Computed values

r2SCAN predicts that Al2Ga5 (space group P4/mbm, No. 127) has an unscreened free-electron (Drude) plasma energy of 9.20 eV, a first (lowest) plasmon energy of 14.29 eV, a plasmonic quality factor −ε_1/ε_2 at 633 nm of 2.5, a solar absorptance at zero transmittance of 9 %, a luminous transmittance T_lum for a 10 nm thin film of 9 % and a width of the energy range where the principal components of Re ε differ in sign of 0.00 eV.